Computed values

DFT-r2SCAN predicts that B4 S7 Sn1 (Pmn2₁, #31) has a volume per atom of 16.3 A^3/atom. DFT-r2SCAN gives Zr5Al3N (P63/mcm) an average partial charge on zirconium by Bader partitioning of 1.14 e, an average partial charge on aluminum by Bader partitioning of -1.29 e and an average partial charge on nitrogen by Bader partitioning of -1.84 e.